Computed values

At the r2SCAN level, CaRhPtGe2 [I-4m2] shows an energy above the ground-state hull of 36 meV per atom, an atomization energy per atom of 5.01 eV/atom, a density of states at the Fermi level of 0.51 per eV per atom, a band value of the electronic specific heat coefficient of 5.95 mJ/(mol K²), a density ρ of 8.86 g/cm³ and a ΔHf (incl. SOC) of -0.811 eV/atom.
According to r2SCAN, CoNiPd4 [C2/m] has an energy above the ground-state hull of 32 meV per atom, an atomization energy per atom of 4.29 eV/atom, a density of states at the Fermi level of 0.62 per eV per atom, a band value of the electronic specific heat coefficient of 8.82 mJ/(mol K²) and a density ρ of 10.83 g/cm³.
According to r2SCAN, V5Ni2Rh5 [C2/m] has an energy above the ground-state hull of 78 meV per atom, an atomization energy per atom of 5.30 eV/atom, a density of states at the Fermi level of 0.55 per eV per atom, a band value of the electronic specific heat coefficient of 15.5 mJ/(mol K²) and a density ρ of 9.50 g/cm³.
According to r2SCAN, Ni7Zn2Ga3 [Fmmm] has an energy above the ground-state hull of 17 meV per atom, an atomization energy per atom of 3.98 eV/atom, a density of states at the Fermi level of 0.42 per eV per atom, a band value of the electronic specific heat coefficient of 11.8 mJ/(mol K²) and a density ρ of 9.03 g/cm³.
According to r²SCAN+rVV10, Ba4BiI3 [P2/c] has an energy above the ground-state hull of 4 meV per atom, an atomization energy per atom of 3.57 eV/atom, a density of states at the Fermi level of 0.48 per eV per atom, a band value of the electronic specific heat coefficient of 9.12 mJ/(mol K²), a density ρ of 5.48 g/cm³ and a ΔHf (incl. SOC) of -1.577 eV/atom.
According to r2SCAN, Pd3Au2Bi2 [C2/m] has an energy above the ground-state hull of 75 meV per atom, an atomization energy per atom of 3.53 eV/atom, a density of states at the Fermi level of 0.31 per eV per atom, a band value of the electronic specific heat coefficient of 5.18 mJ/(mol K²), a density ρ of 13.92 g/cm³ and a ΔHf (incl. SOC) of -0.074 eV/atom.
According to r2SCAN, Ce3NiGe2 [Pnma] has an energy above the ground-state hull of 0.0 meV per atom, an atomization energy per atom of 4.83 eV/atom, a density of states at the Fermi level of 0.83 per eV per atom, a band value of the electronic specific heat coefficient of 11.76 mJ/(mol K²) and a density ρ of 7.04 g/cm³.
According to r2SCAN, Zr2AgGa2 [C2/m] has an energy above the ground-state hull of 96 meV per atom, an atomization energy per atom of 4.47 eV/atom, a density of states at the Fermi level of 0.42 per eV per atom, a band value of the electronic specific heat coefficient of 5.00 mJ/(mol K²) and a density ρ of 7.61 g/cm³.
At the r2SCAN level, La2Cu2Ga3 [C2/m] shows an energy above the ground-state hull of 122 meV per atom, an atomization energy per atom of 3.91 eV/atom, a density of states at the Fermi level of 0.57 per eV per atom, a band value of the electronic specific heat coefficient of 9.38 mJ/(mol K²) and a density ρ of 7.17 g/cm³.
According to r²SCAN+rVV10, La6SiP2Te3 [C2/m] has an energy above the ground-state hull of 2 meV per atom, an atomization energy per atom of 5.47 eV/atom, a density of states at the Fermi level of 0.39 per eV per atom, a band value of the electronic specific heat coefficient of 11.2 mJ/(mol K²), a density ρ of 5.81 g/cm³ and a ΔHf (incl. SOC) of -1.735 eV/atom.
According to r2SCAN, AgInSbS4 [Imma] has an energy above the ground-state hull of 38 meV per atom, an atomization energy per atom of 3.20 eV/atom, a density of states at the Fermi level of 0.41 per eV per atom, a band value of the electronic specific heat coefficient of 6.79 mJ/(mol K²), a density ρ of 4.83 g/cm³ and a ΔHf (incl. SOC) of -0.395 eV/atom.
According to r2SCAN, Rh4IrPt7 [P-3m1] has an energy above the ground-state hull of 46 meV per atom, an atomization energy per atom of 5.71 eV/atom, a density of states at the Fermi level of 1.65 per eV per atom, a band value of the electronic specific heat coefficient of 46.6 mJ/(mol K²), a density ρ of 18.56 g/cm³ and a ΔHf (incl. SOC) of 0.012 eV/atom.